Computed values

| Formula | Theory | Remark | Result |
|---|---|---|---|
| melt-quenched amorphous Si0.76Ba0.17B0.07O1.795 | r2SCAN+rVV10 | a learned potential made the glass | site-averaged B Born charge 2.13 e; site-averaged Ba Born charge 2.57 e; site-averaged O Born charge -1.67 e; site-averaged Si Born charge 3.18 e |
| amorphous Ba10Te90 oxide | r2SCAN+rVV10 | a learned potential made the glass | site-averaged Ba Born charge 2.93 e; site-averaged O Born charge -2.18 e; site-averaged Te Born charge 4.28 e |
| amorphous Hf64Sc28Zr8 oxynitride with 22% N | r2SCAN+rVV10 | a learned potential made the glass | site-averaged Hf Born charge 4.92 e; site-averaged N Born charge -3.21 e; site-averaged O Born charge -2.63 e; site-averaged Sc Born charge 3.77 e; site-averaged Zr Born charge 5.07 e |
| melt-quenched amorphous Al2O3-SiO2-K2O (36.7 mol% Al2O3 and 7.2 mol% K2O, balance SiO2) | r2SCAN+rVV10 | a learned potential made the glass | site-averaged Al Born charge 2.64 e; site-averaged K Born charge 1.20 e; site-averaged O Born charge -1.67 e; site-averaged Si Born charge 3.07 e |
| melt-quenched amorphous Hf0.71La0.23Al0.06OxNy (N/(N+O) = 0.36) | r2SCAN+rVV10 | a learned potential made the glass | site-averaged Al Born charge 2.85 e; site-averaged Hf Born charge 4.68 e; site-averaged La Born charge 4.27 e; site-averaged N Born charge -3.22 e; site-averaged O Born charge -2.65 e |
| melt-quenched amorphous Ta2O5-Bi2O3-La2O3-ZrO2 (14.8 mol% ZrO2, 13 mol% Bi2O3 and 11.1 mol% La2O3, balance Ta2O5) | r2SCAN+rVV10 | a learned potential made the glass | site-averaged Bi Born charge 4.50 e; site-averaged La Born charge 4.49 e; site-averaged O Born charge -2.50 e; site-averaged Ta Born charge 5.92 e; site-averaged Zr Born charge 5.32 e |
| melt-quenched amorphous SiO2-Al2O3-MgO-SrO (17.4 mol% MgO, 12 mol% SrO and 8.7 mol% Al2O3, balance SiO2) | r2SCAN+rVV10 | a learned potential made the glass | site-averaged Al Born charge 2.68 e; site-averaged Mg Born charge 2.01 e; site-averaged O Born charge -1.69 e; site-averaged Si Born charge 3.11 e; site-averaged Sr Born charge 2.42 e |
| melt-quenched amorphous Y2O3-doped HfO2 (15.6 mol% Y2O3) | r2SCAN+rVV10 | a learned potential made the glass | site-averaged Hf Born charge 4.85 e; site-averaged O Born charge -2.46 e; site-averaged Y Born charge 3.90 e |
| amorphous Ta50Ti30Pb20 oxide | r2SCAN+rVV10 | a learned potential made the glass | site-averaged O Born charge -2.60 e; site-averaged Pb Born charge 3.36 e; site-averaged Ta Born charge 6.24 e; site-averaged Ti Born charge 5.13 e |
| melt-quenched amorphous Ta2O5-Sc2O3 (35 mol% Sc2O3, balance Ta2O5) | r2SCAN+rVV10 | a learned potential made the glass | site-averaged O Born charge -2.48 e; site-averaged Sc Born charge 4.02 e; site-averaged Ta Born charge 6.05 e |
| melt-quenched amorphous Ge38Se40Te22 | r2SCAN+rVV10 | a learned potential made the glass | site-averaged Ge Born charge 2.26 e; site-averaged Se Born charge -1.61 e; site-averaged Te Born charge -0.96 e |
| amorphous Zr50Bi30Ti20 oxide | r2SCAN+rVV10 | a learned potential made the glass | site-averaged Bi Born charge 4.24 e; site-averaged O Born charge -2.60 e; site-averaged Ti Born charge 4.60 e; site-averaged Zr Born charge 5.26 e |